compound	symmetry	functional	longitudinal elastic wave velocity of the polycrystalline aggregate [km/s]	vt (polycrystal) [km/s]	Debye characteristic temperature from elastic data [K]
hexagonal CsCdAs	P63/mmc, No. 194	r2SCAN+rVV10, from the elastic constants	3.26	1.91	191
monoclinic Li2AlF5	C2/m, No. 12	r2SCAN, from the elastic constants	6.09	3.50	512